Computed values

At the r2SCAN meta-GGA level, SrGa2O4 in Cmcm shows a conventional cell volume (Z = 4) of 311.6 Å³. At the r2SCAN meta-GGA level, Ca2Si3 in Immm shows a conventional cell volume of 208.8 Å³ and a number of atoms in the cell of 10. At the r2SCAN meta-GGA level, Ba2Sr2Mn2TaSbO11F in I4_1 shows a unit cell volume of 1066 Å³ and a number of atoms in the cell of 80. At the r2SCAN meta-GGA level, Hg2In3 in I-43d shows a unit cell volume (Z = 8) of 1110 Å³. At the DFT (PBEsol) level, InGaTe2 in Pmn2_1 shows a volume of the conventional unit cell of 224.3 Å³ and a number of formula units Z of 2. According to DFT-LDA, fluorite-type MgF2 in Fm-3m has a unit cell volume (Z = 4) of 116.3 Å³ and a volume per atom of 9.693 Å³. At the DFT (PBEsol) level, Pt2Si3 in P-3m1 shows a cell volume V (5 atoms) of 79.00 Å³ and a volume per atom of 15.80 Å³. According to PET-OMat-S (machine-learned potential), L10 FePd has a unit-cell volume of 25.92 Å³ and a number of formula units Z of 1. At the PET-OMat-S (machine-learned potential) level, La6IrSn2 in P-62m shows a volume of the conventional unit cell of 284.0 Å³ and a number of formula units Z of 1. At the DFT (PBEsol) level, Rb2SbBr6 in Fm-3m shows a unit-cell volume (Z = 4) of 1196 Å³. At the r2SCAN+rVV10 level, MgC2 in P4_2/mnm shows a cell volume V (Z = 2) of 75.84 Å³ and a volume per atom of 12.64 Å³. According to SevenNet-l3i5 (machine-learned potential), ordered Sn0.5Si0.5O2 in C2 has a unit-cell volume of 444.6 Å³, a number of atoms in the cell of 24 and a volume per atom of 18.52 Å³.